Crystal, Symmetry, Theory, Result
Al2Cd3O6, R3m, MACE-MPA-0 (machine-learned potential), volume of the conventional unit cell (hexagonal axes) 425.5 Å³; number of formula units Z 3
Ba2SiPo2S2, P21/m, r2SCAN+rVV10, volume of the conventional unit cell (Z = 2) 453.0 Å³; volume per atom 32.36 Å³
PbCd3Te4, Pm-3m, vdW-DF2, volume of the conventional unit cell 275.9 Å³; number of atoms in the cell 8
Ga2ZnMgSr, I-4m2, r2SCAN+D3(BJ), volume of the conventional unit cell (Z = 2) 214.3 Å³
TiBi4, P4/mcc, r2SCAN+rVV10, volume of the conventional unit cell 293.7 Å³; number of formula units Z 2
Zr2Se3S3, Pm, r2SCAN+rVV10, volume of the conventional unit cell 183.3 Å³; number of formula units Z 1
AlGaZn3S6, R3m, HSE06+D3(BJ), volume of the conventional unit cell (hexagonal axes) 620.3 Å³; number of formula units Z 3; volume per atom 18.80 Å³
CaNb2O6, Pbcn, r2SCAN+D3, volume of the conventional unit cell 446.4 Å³; number of formula units Z 4; volume per atom 12.40 Å³
Cu2Eu3Se4, P-1, HSE06, volume of the conventional unit cell (Z = 4) 934.6 Å³
Th3S3H3IBr2, Cm, rVV10, volume of the conventional unit cell 580.7 Å³; number of atoms in the cell 24; volume per atom 24.20 Å³
AlMn4Mo2Si, R-3m, r2SCAN, volume of the conventional unit cell (hexagonal axes) 336.2 Å³; number of atoms in the cell 24; volume per atom 14.01 Å³
ZnZr5, P4/mmm, WC, volume of the conventional unit cell (Z = 1) 125.4 Å³
Hg3Se2Te, P3m1, r2SCAN, volume of the conventional unit cell 189.0 Å³; number of formula units Z 1; volume per atom 31.49 Å³
CaB2C2, I4/mcm, PBEsol+D3, volume of the conventional unit cell 203.8 Å³; number of formula units Z 4; volume per atom 10.19 Å³
HgNa2SiSe4, I-42m, HISS, volume of the conventional unit cell (Z = 2) 445.7 Å³; volume per atom 27.86 Å³
Tc3SmB2, P6/mmm, r2SCAN, volume of the conventional unit cell 83.82 Å³; number of formula units Z 1